Simulation summary

Q: What does r2SCAN+rVV10 with HSE06 band edges give for the Cd vacancy in Cd3TeS2 (Fdd2) (site multiplicity 16, Wyckoff letter b, coordinates 0.02, 0.08, 0.51)?
A: The unpaired electrons (charge +2) is 0.00, the unpaired electrons (charge 0) is 0.00, the unpaired electrons (charge -1) is 1 and the unpaired electrons (charge -2) is 0.00.

Q: What does r2SCAN+rVV10 give for TiCl4 (titanium tetrachloride) (P21/c)?
A: The bulk over shear modulus is 1.53, the longitudinal sound speed is 2.65 km/s, the transverse sound speed is 1.57 km/s, the mean sound speed is 1.74 km/s, the Debye temperature is 169 K and the minimum lattice thermal conductivity is 0.34 W/(m K).

Q: What does r2SCAN+rVV10 give for LaSn2Te4 (Cmcm)?
A: The volume is 33.2 Å³ per atom.

Task: estimate the HSE06 + spin-orbit coupling result for the Ga0.0625In0.9375P–In0.4375Al0.5625As0.9375P0.0625 heterointerface on a (001) InP substrate.
Answer: electron barrier from the first layer into the second 0.336 eV, hole barrier from the first layer into the second -0.126 eV, theoretical first layer's gap 1.365 eV and theoretical second layer's gap 1.575 eV

Q: What does hybrid DFT (HSE06) give for Cs2Ac2SeS3 (Pm)?
A: The theoretical smallest direct gap is 3.428 eV.

Q: What does DFT (r2SCAN) give for Fe4Ni5Rh4 (I4/m)?
A: The nearest neighbours (Fe–Ni) is 2.45 Å, the nearest neighbours (Ni–Ni) is 2.46 Å and the nearest neighbours (Fe–Rh) is 2.51 Å.

Q: What does r2SCAN+rVV10 with HSE06 band edges give for a F-for-Se substitution in SiSeS (Cmmm)?
A: The transition level above valence band (+1/0) is 1.15 eV, the transition level below conduction band (+1/0) is 1.89 eV, the transition level above valence band (0/-1) is 2.15 eV and the transition level below conduction band (0/-1) is 0.89 eV.

Task: estimate the r2SCAN with HSE06 band edges result for interstitial H in CoSbS (Pbca) (in the growth that favours it most).
Answer: formation energy with Fermi level at valence band top (charge +1) 1.02 eV, formation energy with Fermi level at valence band top (charge 0) 2.01 eV and formation energy with Fermi level at valence band top (charge -1) 3.05 eV